Formula; Space group; Theory; Result
Cu2SrGeS4; P3221; an optimally tuned hybrid (PBE-based); "tuned SR EXX fraction 26.1 %; quadratic spread of the Wannier function used to tune the functional 0.73 Å²"
CdCu2SiTe2S2; C2; AMSET without the carriers' screening of phonons (r2SCAN's bands fitted to HSE06's, with spin-orbit coupling); "hole mobility at 600 K (AMSET) 49 cm²/(V s); AMSET-calculated p-type power factor maximized over carrier concentration at 600 K 16.8 μW/(cm K²); AMSET-predicted Seebeck coefficient α at n_h = 10¹⁹ cm⁻³ and T = 600 K 331 μV/K; figure of merit zT at 600 K and optimal hole doping, using an assumed value of κ_l 0.49; AMSET hole mobility along the second-best axis at 600 K 41 cm²/(V s); hole POP scattering rate at 600 K (undoped crystal) 61.6 per ps"
MnCaSi; P4/nmm; r2SCAN+rVV10; "d_NN(Mn–Si) 2.56 angstrom; d_NN(Ca–Si) 3.08 angstrom"
Ti2Zr6Hf; P6/mmm; DFT-r2SCAN; average volume per atom 21.4 Å³/atom